First-principles data

delafossite AgAlO<sub>2</sub> (R-3m), hole carriers
functional: r2SCAN + spin-orbit coupling
S at carrier concentration 1e+18 cm⁻³ and T = 600 K: 824 uV/K
S at carrier concentration 1e+19 cm⁻³ and T = 600 K: 626 uV/K
S at carrier concentration 1e+20 cm⁻³ and T = 600 K: 428 uV/K
S at carrier concentration 1e+21 cm⁻³ and T = 600 K: 230 uV/K

BaPd2S4 (P21/m), holes
functional: r2SCAN + spin-orbit coupling
remark: The undoped crystal's own electrons and holes change the coefficient by 10 μV/K or more up to 10¹⁸ per cm³ at 900 K, and the second set's often at heavier doping and lower temperature too. Those values hang on the gap, and on giving electrons and holes the same relaxation time. r2SCAN usually makes a gap too narrow. HSE06 gives these bands a gap of 1.78 eV
S at carrier concentration 1e+18 cm⁻³ and T = 600 K: 739 uV/K
S at carrier concentration 1e+19 cm⁻³ and T = 600 K: 541 uV/K
S at carrier concentration 1e+20 cm⁻³ and T = 600 K: 343 uV/K
S at carrier concentration 1e+21 cm⁻³ and T = 600 K: 151 uV/K

pyrochlore Ca<sub>2</sub>Sb<sub>2</sub>O<sub>7</sub>, electrons as charge carriers
functional: HSE06 + spin-orbit coupling
S at carrier concentration 1e+18 cm⁻³ and T = 600 K: -429 uV/K
S at carrier concentration 1e+19 cm⁻³ and T = 600 K: -237 uV/K
S at carrier concentration 1e+20 cm⁻³ and T = 600 K: -83 uV/K

BaRu2Ge2 (Fddd), electrons
functional: r2SCAN + spin-orbit coupling
remark: The undoped crystal's own electrons and holes change the coefficient by 10 μV/K or more up to 10²¹ per cm³ at 300 K, up to 10²¹ at 600 K and up to 10²¹ at 900 K, and the second set's often at heavier doping and lower temperature too. Those values, of which some even have their sign reversed, hang on the overlap, and on giving electrons and holes the same relaxation time. HSE06 gives these bands no gap
S at carrier concentration 1e+18 cm⁻³ and T = 600 K: 30 uV/K
S at carrier concentration 1e+19 cm⁻³ and T = 600 K: 30 uV/K
S at carrier concentration 1e+20 cm⁻³ and T = 600 K: 27 uV/K
S at carrier concentration 1e+21 cm⁻³ and T = 600 K: -21 uV/K

Sb2Te5 (C2/m), holes
functional: HSE06 + spin-orbit coupling
S at carrier concentration 1e+18 cm⁻³ and T = 600 K: 394 uV/K
S at carrier concentration 1e+19 cm⁻³ and T = 600 K: 322 uV/K
S at carrier concentration 1e+20 cm⁻³ and T = 600 K: 149 uV/K
S at carrier concentration 1e+21 cm⁻³ and T = 600 K: 40 uV/K

Li5TaO5 (C2/m), holes
functional: r2SCAN + spin-orbit coupling
S at carrier concentration 1e+18 cm⁻³ and T = 600 K: 820 uV/K
S at carrier concentration 1e+19 cm⁻³ and T = 600 K: 622 uV/K
S at carrier concentration 1e+20 cm⁻³ and T = 600 K: 424 uV/K
S at carrier concentration 1e+21 cm⁻³ and T = 600 K: 230 uV/K

rock-salt CsBr (Fm-3m), electrons
functional: HSE06 + spin-orbit coupling
S at carrier concentration 1e+18 cm⁻³ and T = 600 K: -458 uV/K
S at carrier concentration 1e+19 cm⁻³ and T = 600 K: -264 uV/K
S at carrier concentration 1e+20 cm⁻³ and T = 600 K: -101 uV/K

In1 Pb8 Rb5 (R-3m), hole carriers
functional: HSE06 + spin-orbit coupling
S at carrier concentration 1e+18 cm⁻³ and T = 600 K: 144 uV/K
S at carrier concentration 1e+19 cm⁻³ and T = 600 K: 435 uV/K
S at carrier concentration 1e+20 cm⁻³ and T = 600 K: 261 uV/K
S at carrier concentration 1e+21 cm⁻³ and T = 600 K: 58 uV/K

Lu1 Te2 Tl1 (R-3m), hole carriers
functional: r2SCAN + spin-orbit coupling
remark: The undoped crystal's own electrons and holes change the coefficient by 10 μV/K or more up to 10¹⁸ per cm³ at 900 K, and the second set's often at heavier doping and lower temperature too. Those values hang on the gap, and on giving electrons and holes the same relaxation time. r2SCAN usually makes a gap too narrow. HSE06 gives these bands a gap of 0.79 eV
S at carrier concentration 1e+18 cm⁻³ and T = 600 K: 372 uV/K
S at carrier concentration 1e+19 cm⁻³ and T = 600 K: 192 uV/K
S at carrier concentration 1e+20 cm⁻³ and T = 600 K: 66 uV/K

As1 Cs2 Li1 O4 (Cmc2<sub>1</sub>), hole carriers
functional: HSE06 + spin-orbit coupling
remark: The holes are so heavy that they may hop rather than move in bands, which the calculation assumes
S at carrier concentration 1e+18 cm⁻³ and T = 600 K: 824 uV/K
S at carrier concentration 1e+19 cm⁻³ and T = 600 K: 626 uV/K
S at carrier concentration 1e+20 cm⁻³ and T = 600 K: 428 uV/K
S at carrier concentration 1e+21 cm⁻³ and T = 600 K: 230 uV/K

Bi1 O3 Sr1 (C2/m), electrons as charge carriers
functional: HSE06 + spin-orbit coupling
S at carrier concentration 1e+18 cm⁻³ and T = 600 K: -466 uV/K
S at carrier concentration 1e+19 cm⁻³ and T = 600 K: -275 uV/K
S at carrier concentration 1e+20 cm⁻³ and T = 600 K: -127 uV/K

O4 Si1 Ti1 (F-43m), hole carriers
functional: HSE06 + spin-orbit coupling
S at carrier concentration 1e+18 cm⁻³ and T = 600 K: 813 uV/K
S at carrier concentration 1e+19 cm⁻³ and T = 600 K: 615 uV/K
S at carrier concentration 1e+20 cm⁻³ and T = 600 K: 417 uV/K
S at carrier concentration 1e+21 cm⁻³ and T = 600 K: 218 uV/K

C<sub>12</sub>H<sub>8</sub>FeN<sub>10</sub> (C2/m), hole carriers
functional: r2SCAN + spin-orbit coupling
S at carrier concentration 1e+18 cm⁻³ and T = 600 K: 729 uV/K
S at carrier concentration 1e+19 cm⁻³ and T = 600 K: 530 uV/K
S at carrier concentration 1e+20 cm⁻³ and T = 600 K: 332 uV/K
S at carrier concentration 1e+21 cm⁻³ and T = 600 K: 129 uV/K

Ba1 F6 Pt1 (R-3m), hole carriers
functional: r2SCAN + spin-orbit coupling
remark: The holes are so heavy that they may hop rather than move in bands, which the calculation assumes
S at carrier concentration 1e+18 cm⁻³ and T = 600 K: 834 uV/K
S at carrier concentration 1e+19 cm⁻³ and T = 600 K: 636 uV/K
S at carrier concentration 1e+20 cm⁻³ and T = 600 K: 437 uV/K
S at carrier concentration 1e+21 cm⁻³ and T = 600 K: 234 uV/K

Bi2 Mo1 O6 (Cmce), electrons as charge carriers
functional: r2SCAN + spin-orbit coupling
remark: The undoped crystal's own electrons and holes change the coefficient by 10 μV/K or more up to 10¹⁹ per cm³ at 600 K and up to 10¹⁹ at 900 K, and the second set's often at heavier doping and lower temperature too. Those values hang on the gap, and on giving electrons and holes the same relaxation time. r2SCAN usually makes a gap too narrow
S at carrier concentration 1e+18 cm⁻³ and T = 600 K: -325 uV/K
S at carrier concentration 1e+19 cm⁻³ and T = 600 K: -317 uV/K
S at carrier concentration 1e+20 cm⁻³ and T = 600 K: -138 uV/K

KF (Fm-3m), electrons
functional: HSE06 + spin-orbit coupling
S at carrier concentration 1e+18 cm⁻³ and T = 600 K: -505 uV/K
S at carrier concentration 1e+19 cm⁻³ and T = 600 K: -309 uV/K
S at carrier concentration 1e+20 cm⁻³ and T = 600 K: -132 uV/K

Br4 Nb1 O1 Tl1 (C2), hole carriers
functional: HSE06 + spin-orbit coupling
S at carrier concentration 1e+18 cm⁻³ and T = 600 K: 564 uV/K
S at carrier concentration 1e+19 cm⁻³ and T = 600 K: 368 uV/K
S at carrier concentration 1e+20 cm⁻³ and T = 600 K: 187 uV/K
S at carrier concentration 1e+21 cm⁻³ and T = 600 K: 74 uV/K

Hf2 Se6 Zr1 (C2/m), hole carriers
functional: HSE06 + spin-orbit coupling
S at carrier concentration 1e+18 cm⁻³ and T = 600 K: 515 uV/K
S at carrier concentration 1e+19 cm⁻³ and T = 600 K: 324 uV/K
S at carrier concentration 1e+20 cm⁻³ and T = 600 K: 161 uV/K
S at carrier concentration 1e+21 cm⁻³ and T = 600 K: 56 uV/K

F5 H4 K1 (I4<sub>1</sub>/a), hole carriers
functional: r2SCAN + spin-orbit coupling
remark: The holes are so heavy that they may hop rather than move in bands, which the calculation assumes
S at carrier concentration 1e+18 cm⁻³ and T = 600 K: 935 uV/K
S at carrier concentration 1e+19 cm⁻³ and T = 600 K: 737 uV/K
S at carrier concentration 1e+20 cm⁻³ and T = 600 K: 538 uV/K
S at carrier concentration 1e+21 cm⁻³ and T = 600 K: 340 uV/K

P2 Se6 Sr2 (P2<sub>1</sub>/c), hole carriers
functional: r2SCAN + spin-orbit coupling
S at carrier concentration 1e+18 cm⁻³ and T = 600 K: 716 uV/K
S at carrier concentration 1e+19 cm⁻³ and T = 600 K: 518 uV/K
S at carrier concentration 1e+20 cm⁻³ and T = 600 K: 322 uV/K
S at carrier concentration 1e+21 cm⁻³ and T = 600 K: 136 uV/K

CuAu-ordered In<sub>0.5</sub>Ga<sub>0.5</sub>P (P-4m2), electrons as charge carriers
functional: r2SCAN + spin-orbit coupling
S at carrier concentration 1e+18 cm⁻³ and T = 600 K: -376 uV/K
S at carrier concentration 1e+19 cm⁻³ and T = 600 K: -216 uV/K
S at carrier concentration 1e+20 cm⁻³ and T = 600 K: -117 uV/K

Ba2CaGa2P4 (C2/m), holes
functional: HSE06 + spin-orbit coupling
S at carrier concentration 1e+18 cm⁻³ and T = 600 K: 688 uV/K
S at carrier concentration 1e+19 cm⁻³ and T = 600 K: 493 uV/K
S at carrier concentration 1e+20 cm⁻³ and T = 600 K: 295 uV/K
S at carrier concentration 1e+21 cm⁻³ and T = 600 K: 105 uV/K

Li4TiO4 (Cmcm), holes
functional: r2SCAN + spin-orbit coupling
S at carrier concentration 1e+18 cm⁻³ and T = 600 K: 870 uV/K
S at carrier concentration 1e+19 cm⁻³ and T = 600 K: 672 uV/K
S at carrier concentration 1e+20 cm⁻³ and T = 600 K: 474 uV/K
S at carrier concentration 1e+21 cm⁻³ and T = 600 K: 277 uV/K

Ga1 Nb1 O4 (I-4), hole carriers
functional: HSE06 + spin-orbit coupling
remark: The holes are so heavy that they may hop rather than move in bands, which the calculation assumes
S at carrier concentration 1e+18 cm⁻³ and T = 600 K: 882 uV/K
S at carrier concentration 1e+19 cm⁻³ and T = 600 K: 684 uV/K
S at carrier concentration 1e+20 cm⁻³ and T = 600 K: 485 uV/K
S at carrier concentration 1e+21 cm⁻³ and T = 600 K: 286 uV/K